Simulation summary

Q: What does r²SCANh give for BiTa$_{7}$V$_{7}$ReO$_{40}$ [P1]?
A: The unit cell volume (56 atoms) is 900.5 Å³.